Calculations on the Y-La pair (Y_Hf–La_Zr) in ordered Hf0.5Zr0.5O2 (Pc) (an ordered alloy) with HSE06 yield an association energy (positive if bound) for La_Zr^× + Y_Hf^× → (La_Zr–Y_Hf)^× of 0.71 eV and an association energy (positive if bound) for La_Zr′ + Y_Hf′ → (La_Zr–Y_Hf)′′ of -0.10 eV.
With HSE06, we obtain for the H-vacancy pair (H_i–v_Al) in theta-Al2O3 an association energy (positive if bound) for neutral pair from neutral constituents of 6.05 eV.
With PBE0, we obtain for Si on Zr's site next to a vacancy of O in monoclinic ZrO2 (P21/c) (remark: some electrons of Si_Zr(-2) may be the host's own) an association energy (positive if bound) for Si_Zr′′ + v_O^× → (Si_Zr–v_O)′′ of 0.76 eV.
With HSE06, we obtain for S on O's site next to Ta on Hf's site in monoclinic HfO2 (P21/c) (remark: the host may rearrange around S_O–Ta_Hf(+7); S_O–Ta_Hf(+7) may not be converged; S_O(+8) may not be converged; a level of S_O–Ta_Hf may be missing) an association energy (positive if bound) for Fermi level at the host's own trapped hole's level of -1.79 eV.
With PBE0, we obtain for the vacancy-F pair (v_O–F_O) in quartz-type GeO2 an association energy (positive if bound) for F_O^• + v_O^× → (F_O–v_O)^• of 0.36 eV and an association energy (positive if bound) for F_O′ + v_O^× → (F_O–v_O)′ of 0.59 eV.
Calculations on Be on Ga's site next to S on O's site in β-Ga2O3 (C2/m) with PBE0 (remark: S_O(+4) may not be converged; the host may rearrange around S_O(+4)) yield an association energy (positive if bound) for Be_Ga′ + S_O^•••• → (Be_Ga–S_O)^••• of 2.73 eV.